Calculated properties

HSE gives Pd2InO4 (space group I41/a) a computed band gap of 0.00 eV.
HSE gives BiRhO4 (space group I41md) a computed band gap of 0.38 eV.